With DFT-r2SCAN, we obtain for MgZrIrAl (F-43m) a static dielectric constant of 35.5.

Calculations on SrLi2GeS2Se2 (C2) (+2% biaxial strain in the (001) plane) with DFT-PBEsol yield a static dielectric constant of 10.9.

Calculations on wurtzite GaP (P6₃mc) with DFT-PBEsol (remark: doubtful) yield a static dielectric constant of 12.3. When GaP (cubic, F-43m) is measured, the static permittivity is 11.1.

With r2SCAN+U, we obtain for hexagonal SrNiO₃ (P6₃mc) a static dielectric constant of 19.8.